## TiAl(101) on Al2O3(11−20) (corundum structure)
r2SCAN+rVV10 results
vertical distance across the interface: 1.66 Å